Computed values

When a Br substitutional on S (site 2 of 2) in discandium trisulfide (Sc2S3) [#70] (1 of 24 replaced) is calculated with PBEsol, the substitution energy is 0.1 eV. When the La-Pt-Al compound LaPtAl2 [#63] is calculated with r2SCAN, the Al NQCC (absolute value) is 8.93 MHz and the frequency of the uppermost Al NQR line is 2.67 MHz.